| compound | theory | remark | result |
|---|---|---|---|
| CaMg2Bi2 (0001) (P-3m1) on a CaIn2P2 (0001) (P63/mmc) substrate | r2SCAN+rVV10 with HSE06 band edges | - | CBM of CaMg2Bi2 relative to CaIn2P2 -0.26 eV |
| ZnS (100) (F-43m) on an AlP (100) (F-43m) substrate, fit 2 | r2SCAN+rVV10 with HSE06 band edges | this method missed its lab check | CBM of ZnS relative to AlP 0.94 eV |
| AlAs (110) (F-43m) on a BeTe (110) (F-43m) substrate | r2SCAN+rVV10 with dielectric-dependent hybrid r2SCAN band edges | this method missed its lab check | CBM of AlAs relative to BeTe -0.72 eV |
| CuAlSe2 (110) (I-42d) on a ZnSe (110) (F-43m) substrate | r2SCAN+rVV10 with HSE06 band edges | this method missed its lab check | CBM of CuAlSe2 relative to ZnSe 0.33 eV |
| CuAlSe2 (110) (I-42d) on a BeTe (110) (F-43m) substrate | r2SCAN+rVV10 with dielectric-dependent hybrid r2SCAN band edges | this method missed its lab check | CBM of CuAlSe2 relative to BeTe -0.56 eV |
| Sr2Si (010) (Pnma) on a BaMg2Bi2 (0001) (P-3m1) substrate | r2SCAN+rVV10 with HSE06 band edges | - | CBM of Sr2Si relative to BaMg2Bi2 0.15 eV |
| YN (100) (Fm-3m) on an AlInP2 (001) (P-4m2) [zincblende (100)] substrate | r2SCAN+rVV10 with HSE06 band edges | - | CBM of YN relative to AlInP2 -1.76 eV |
| GaSb (100) (F-43m) on a CdSe (100) (F-43m) substrate, fit 3 | r2SCAN+rVV10 | this method missed its lab check | CBM of GaSb relative to CdSe 0.47 eV |